Calculated properties

Crystal; Symmetry; Theory; Result
Mg; Im-3m; EAM (force field); unit-cell volume (2 atoms) 46.45 Å³
PtNi₆Cr₂; No. 12; r2SCAN; unit-cell volume (Z = 2) 207.5 Å³
GaAu₂NiSc₄; No. 166; HSE06; volume of the unit cell (hexagonal axes, 24 atoms) 444.0 Å³
NaBr; P42/mnm; r2SCAN; "unit cell volume 289.8 Å³; number of formula units Z 4"
beta-SiC; -; PBEsol; "unit cell volume (8 atoms) 82.83 Å³; volume per atom 10.35 Å³"
MoSeTe; No. 6; PBE+D3(BJ); volume of the conventional unit cell (6 atoms) 132.9 Å³
Sn₅Pt₄Zr₄Mg₂; No. 160; r2SCAN; "volume of the conventional unit cell (hexagonal axes, Z = 3) 1008 Å³; volume per atom 22.39 Å³"
orthorhombic CuTe; -; r2SCAN0; volume of the unit cell (Z = 2) 93.88 Å³
Nb₂TaC₃; No. 10; PET-OMat-S (machine-learned potential); "cell volume (Z = 2) 136.4 Å³; volume per atom 11.36 Å³"
Ti₃CaO₅; No. 11; r2SCAN+U; "unit-cell volume (18 atoms) 199.6 Å³; volume per atom 11.09 Å³"
Zn₇CdSe₈; No. 216; r2SCAN; unit-cell volume (64 atoms) 1502 Å³
HfIrSn; P-62m; mBEEF; "unit-cell volume (9 atoms) 165.5 Å³; volume per atom 18.39 Å³"
FeSrBa₂O₆; No. 87; r2SCAN; volume of the conventional unit cell (Z = 2) 299.2 Å³
Ca2PdAu; Amm2; PET-OMAD-S (machine-learned potential); "volume of the unit cell 187.5 Å³; number of formula units Z 2"
Al₄Cu₂Fe; No. 166; SevenNet-0 (machine-learned potential); conventional cell volume (hexagonal axes, Z = 3) 290.9 Å³
CdSc₂; No. 194; r2SCAN+rVV10; "conventional cell volume 135.4 Å³; number of atoms in the cell 6"
rock-salt RbH; No. 225; LDA; "unit cell volume 193.4 Å³; number of atoms in the cell 8"
irarsite (IrAsS); No. 198; PET-OMat-S+D3(BJ) (machine-learned potential); "cell volume (Z = 4) 194.3 Å³; volume per atom 16.19 Å³"
Pb₄HgS₃Se₂; No. 139; HSE06; unit cell volume (20 atoms) 548.8 Å³
CuAgLa₂Si₂; No. 187; HSEsol+SOC; unit cell volume (Z = 1) 132.0 Å³
GaSr₃N₃; No. 176; r2SCAN; conventional cell volume (Z = 2) 268.4 Å³
Ti4AlSn2N2; P-6m2; r2SCAN; volume of the unit cell (Z = 1) 135.2 Å³
LaAsP; No. 14; r2SCAN+rVV10; "cell volume V 286.8 Å³; number of atoms in the cell 12; volume per atom 23.90 Å³"
MnO; No. 61; HSE06; "unit cell volume 221.4 Å³; number of atoms in the cell 16"
hexagonal LaO₃H₃; -; r2SCAN; volume of the conventional unit cell (Z = 2) 142.8 Å³
Ni₂MgO₃; No. 12; r2SCAN; "volume of the unit cell (12 atoms) 109.1 Å³; volume per atom 9.093 Å³"
B20 FeSi; -; r2SCAN; unit-cell volume (Z = 4) 87.68 Å³
GaCo₃Fe; No. 160; r2SCAN; unit cell volume (hexagonal axes, Z = 3) 173.2 Å³
Fe₃Ba₃O₈; No. 164; r2SCAN; "unit cell volume 208.5 Å³; number of formula units Z 1; volume per atom 14.89 Å³"
Sb3Te2S8; C2/m; r2SCAN+rVV10; cell volume (Z = 2) 690.0 Å³
celestine (SrSO₄); No. 62; PET-MAD (a learned potential that was trained on r2SCAN), at its own relaxed structure and not DFT's; "unit-cell volume 306.7 Å³; number of atoms in the cell 24; volume per atom 12.78 Å³"
zinc-blende SiSn; -; PET-OMat-S (machine-learned potential); "unit cell volume 223.9 Å³; number of formula units Z 4"